Calculated properties

crystal  symmetry  theory  result
CaLaRuNi  Amm2  PET-OMat-S (machine-learned potential)  cell volume V 188.0 Å³; number of formula units Z 2; volume per atom 23.49 Å³
ErH2(BH4)  P-1  r2SCAN+rVV10  unit cell volume 270.1 Å³; number of atoms in the cell 32
SnGe9Si2  P-4m2  PET-OMAD-S (machine-learned potential)  conventional cell volume 277.5 Å³; number of formula units Z 1; volume per atom 23.12 Å³
Zn2SbPO6  Cmcm  PET-OMat-S (machine-learned potential)  conventional cell volume (Z = 4) 510.1 Å³
ScGa2AlO6  R3  revTPSS  volume of the conventional unit cell (hexagonal axes, Z = 3) 301.8 Å³
Cu10HfCa  Pmmm  DFT (r2SCAN)  cell volume 169.0 Å³; number of atoms in the cell 12; volume per atom 14.08 Å³
Zr8C7Sb2  P-3m1  DFT (r2SCAN)  unit cell volume 267.2 Å³; number of formula units Z 1; volume per atom 15.72 Å³
TiHfSi2  P21/m  DFT (r2SCAN)  volume of the conventional unit cell 127.2 Å³; number of formula units Z 2
Al2Co3Mn  P4/mmm  PET-OMat-S (machine-learned potential)  cell volume 69.57 Å³; number of atoms in the cell 6
Al3Cu2Ag  Fmm2  PET-OMat-S (machine-learned potential)  cell volume V 365.3 Å³; number of formula units Z 4
TcSn4Ti14CeO40  P-1  DFT (r2SCAN)  volume of the conventional unit cell (Z = 1) 663.6 Å³; volume per atom 11.06 Å³
C15 LaPt2  Fd-3m  DFT (r2SCAN)  volume of the unit cell 478.4 Å³; number of atoms in the cell 24; volume per atom 19.93 Å³
GaAl2Ag3Sc3Li3  Imm2  DFT-PBEsol  cell volume (Z = 2) 392.4 Å³
Cs2Y2MgZnSe6  Amm2  DFT (r2SCAN)  cell volume V 749.2 Å³; number of formula units Z 2
Ga3N2P  P31m  DFT (r2SCAN)  unit cell volume (Z = 2) 168.8 Å³; volume per atom 14.06 Å³
TaN  P63/mmc  PET-MAD-S 1.6 (machine-learned potential)  volume of the unit cell (4 atoms) 42.48 Å³